According to phonons alone in PBEsol, at 300 K, rhombohedral Pd3CdPbS2 (space group No. 166) has a mean free path of electrons at 300 K of 9.6 nm.